{"formula": "AsCs2P2", "sg": "C2/m, no. 12", "xc": "PBEsol+D3(BJ)", "volume of the conventional unit cell (Z = 4) [Å³]": 671.1}
{"formula": "C2SbSnZr4", "sg": "Amm2, no. 38", "xc": "r2SCAN meta-GGA", "unit cell volume [Å³]": 289.2, "number of atoms in the cell": 16}